DFT results

We ran PBE on rhombohedral TlSiBO4 in R-3 and found that its magnetic moment per formula unit is 0.00 μB.